DFT results

r2SCAN with independent particles and HSE06's gap predicts that Pb3LaTiNb3O14 in P1 has a ν_d of 13.4, a polarization-dependent absorption edge shift of 0.13 eV, a high-frequency dielectric constant ε_∞ in the independent-particle approximation of 5.70, a photovoltaic efficiency limit for an absorber thickness of 500 nm of 4.7 % and an absorption coefficient at 589 nm of 0.00 per μm.